Simulation summary

erbium aluminum borate in R32, free carriers (electrons)
functional: r2SCAN + SOC
S (600 K, doping 1e+18 cm⁻³): -760 uV/K
S (600 K, doping 1e+19 cm⁻³): -562 uV/K
S (600 K, doping 1e+20 cm⁻³): -364 uV/K
S (600 K, doping 1e+21 cm⁻³): -165 uV/K

rhombohedral AlF3(10-11) on SiO2(101) (P41212), fit 4
functional: r2SCAN+rVV10
shortest distance across the interface: 1.67 Å

BBa2PPt6 in R-3m
functional: r2SCAN meta-GGA
D(E_F) with spin-orbit interaction: 0.37 per eV per atom

O6P2Pt in Pmna
functional: r2SCAN shifted to the HSE06 gap
refractive index along the a axis at 589 nm: 1.76
index of refraction along b at a wavelength of 589 nm: 1.76
refractive index n_c at 589 nm: 1.69